First-principles data

Task: estimate the r2SCAN result for NaCaSiO₃(OH) (P2₁, no. 4).
Answer: n-type DOS effective mass 0.47 mₑ, CB effective density of states at 300 K 8.2e+18 per cm³, E_CB2 − E_CB1 2.07 eV, m_h* 6.1 mₑ, valence-band density-of-states effective mass 8.9 mₑ and effective DOS N_v (T = 300 K) 6.6e+20 per cm³